First-principles data

According to DFT (r2SCAN), monoclinic Pt₇Ga₃ (space group C2/m, no. 12) has an elastic shear modulus of 57.9 GPa, an E-modulus of 160 GPa, a Poisson ratio of 0.38, a density ρ of 17.5 g/cm³, a bulk modulus −V(∂P/∂V) of 220 GPa and a universal anisotropy of 0.19.
According to r2SCAN+rVV10, hexagonal RbAgSe (space group P6₃/mmc, no. 194) has an elastic shear modulus of 19.2 GPa, an E-modulus of 48.3 GPa, a Poisson ratio of 0.26, a density ρ of 5.23 g/cm³, a bulk modulus −V(∂P/∂V) of 29.4 GPa and a universal anisotropy of 0.61.
At the r2SCAN+rVV10 level, hexagonal rubidium telluride (space group P6₃/mmc, no. 194) shows an elastic shear modulus of 8.0 GPa, an E-modulus of 20.6 GPa, a Poisson ratio of 0.29, a density ρ of 4.00 g/cm³, a bulk modulus −V(∂P/∂V) of 15.4 GPa and a universal anisotropy of 0.73. Measurements on Rb2Te (phase not stated) find a density of 3.62 g/cm³ (pycnometric).
According to r2SCAN+rVV10, orthorhombic Cs₂CoBr₄ (space group Pnma, no. 62) has an elastic shear modulus of 7 GPa and an E-modulus of 18 GPa.
At the DFT (r2SCAN) level, orthorhombic W₃B₂ (space group Cmmm, no. 65) shows an elastic shear modulus of 204 GPa and an E-modulus of 513 GPa.
At the DFT (r2SCAN) level, Y3Rh9Ga3Si2 (space group P-62m) shows an elastic shear modulus of 62.1 GPa, an E-modulus of 166 GPa, a Poisson ratio of 0.34, a density ρ of 9.07 g/cm³, a bulk modulus −V(∂P/∂V) of 170 GPa and a universal anisotropy of 0.65.
At the DFT (r2SCAN) level, MnNiIr2 (space group P4/mmm) shows an elastic shear modulus of 145 GPa, an E-modulus of 367 GPa, a Poisson ratio of 0.27, a density ρ of 16 g/cm³, a bulk modulus −V(∂P/∂V) of 263 GPa and a universal anisotropy of 0.74.
According to DFT (PBEsol), tetragonal Mg₄Pt₂H (space group I-42m, no. 121) has an elastic shear modulus of 38 GPa and an E-modulus of 99 GPa.